Simulation summary

| Crystal | Space group | Theory | Result |
|---|---|---|---|
| La3TiO6 | Cmc21 | r2SCAN+U+rVV10 | unit cell volume 638.4 Å³; number of formula units Z 4 |
| Tl2AuCrF6 | Fm-3m | r2SCAN+U | volume of the unit cell (40 atoms) 655.6 Å³ |
| PdCu2Ga3 | Pmc21 | r2SCAN | volume of the unit cell 170.3 Å³; number of atoms in the cell 12 |
| KRbGa2F6 | P1 | vdW-DF2 | cell volume 191.7 Å³; number of formula units Z 1 |